Formula  Method  Remark  Lattice thermal conductivity κ_L at room temperature [W/(m K)]
amorphous Fe₄₉Co₂₇Ta₁₈B₆  DFT (r2SCAN)  a learned potential made the glass; this method failed its lab check  0.66